Calculated properties

r²SCAN predicts that Sc6Ni2Al (space group Immm) has a density of states at the Fermi level of 0.79 per eV per atom.

r²SCAN gives YMg4Al2 (space group No. 65) a density of states at the Fermi level of 0.36 per eV per atom.